| crystal | symmetry | functional | remark | energy relative to the I-42m order [meV/atom] |
|---|---|---|---|---|
| Ga4SnSb2Te | Cm | mBEEF | doubtful: it includes the strain energy of another functional's geometry | 30.59 |